Calculated properties

Ta6NiRu (Pm-3) | r²SCAN | number of 5d electrons per tantalum atom in filled states 4.0 | barycentre of the filled part of the Ta 5d band referenced to the Fermi energy -2.28 eV | number of 3d electrons per nickel atom in filled states 8.7 | barycentre of the filled part of the Ni 3d band referenced to the Fermi energy -2.28 eV | number of 4d electrons per ruthenium atom in filled states 7.2 | barycentre of the filled part of the Ru 4d band referenced to the Fermi energy -2.75 eV
V3S4 (trivanadium tetrasulfide) (C2/m) | r²SCAN | number of 3d electrons per vanadium atom in filled states 3.7 | barycentre of the filled part of the V 3d band referenced to the Fermi energy -2.30 eV | number of 3p electrons per sulfur atom in filled states 4.7 | barycentre of the filled part of the S 3p band referenced to the Fermi energy -4.16 eV